DFT results

## tetragonal CrHfF<sub>6</sub> in I4/mmm
CAM-B3LYP results
remark: other calculations of this phase find no net moment
total magnetic moment: 4.0 μB/formula unit

## rhombohedral TbInS<sub>2</sub> in R-3m
HSE06 results
remark: another spin order may be lower
total magnetic moment: 6.0 μB per formula unit